{"compound": "hexagonal MnScO3", "space_group": "P63cm, #185", "method": "r²SCAN+U, by a search for non-collinear orders", "net moment with spins free to turn [μB per formula unit]": 0.00}
{"compound": "hexagonal Cu15Fe3Sc16Ti2O37N2", "space_group": "P-62m, #189", "method": "r²SCAN+U, by a search for non-collinear orders", "net moment with spins free to turn [μB per formula unit]": 0.00}